First-principles data

Q: What does r2SCAN meta-GGA give for Er3AlC (Pm-3m)?
A: The hull distance is 0.0 meV per atom, the electronic DOS g(EF) is 0.09 per eV per atom, the band-structure Sommerfeld coefficient γ_band is 1.10 mJ/(mol K²) and the density is 8.08 g/cm^3.